Computed values

[r2SCAN meta-GGA] PtCdSi [F-43m]: energy of formation = -0.20 eV per atom
[r2SCAN meta-GGA] TiBH [R-3m]: energy of formation = -0.82 eV per atom
[r2SCAN meta-GGA] Li2AgP [P63/mmc]: energy of formation = -0.55 eV per atom
[DFT (PBEsol)] TaRuAs [F-43m]: energy of formation = -0.42 eV per atom
[r2SCAN meta-GGA] LuInS2 [R-3m]: energy of formation = -1.58 eV per atom
[optB86b-vdW] (Se8IBr)(IBr) [P1]: energy of formation = 0.01 eV per atom
[PBE+D3] Ca3CdO4 [Pm-3m] (remark: doubtful: it includes the strain energy of another functional's geometry): energy of formation = -2.56 eV per atom
[r2SCAN meta-GGA] YbLu2F8 [Cm]: energy of formation = -4.26 eV per atom
[r2SCAN meta-GGA] RbGeF3 [R3m]: energy of formation = -2.59 eV per atom
[r2SCAN meta-GGA] tellurium(IV) oxide [Pc]: energy of formation = -1.02 eV per atom [lab value: TeO2 (P41212): formation enthalpy = -77.69 kcal/mol (298 K)]
[MACE-MPA-0 (machine-learned potential)] Nb3Ni [Pm-3m]: energy of formation = 0.06 eV per atom
[r2SCAN+rVV10] CsKF2 [Fd-3m]: energy of formation = -2.92 eV per atom
[MACE-MPA-0 (machine-learned potential)] AlCu [R-3m]: energy of formation = -0.13 eV per atom [lab value: AlCu (C2/m): formation enthalpy = -9.8 kcal/mol (298 K)]
[DFT (PBE)] ZrSc3N4 [Pm-3m]: energy of formation = -1.94 eV per atom
[DFT-LDA] BAl2P2As [I-4m2]: energy of formation = -0.25 eV per atom
[r2SCAN+rVV10] Ag2TiSe3 [Cmc21]: energy of formation = -0.61 eV per atom